{"compound": "Bi₈CoIn₃Nb₄O₂₈", "space_group": "P2, no. 3", "method": "r2SCAN", "net moment [μB/formula unit]": 0.00}
{"compound": "Ca₂La₂TaNbV₂O₁₂", "space_group": "Pc, no. 7", "method": "r2SCAN+U", "net moment [μB/formula unit]": 0.00}
{"compound": "URuSb₂", "space_group": "P4/nmm, no. 129", "method": "r2SCAN+rVV10", "net moment [μB/formula unit]": 0.00}
{"compound": "Fe2Cr3O8", "space_group": "P63mc", "method": "r2SCAN+U", "net moment [μB/formula unit]": 0.00}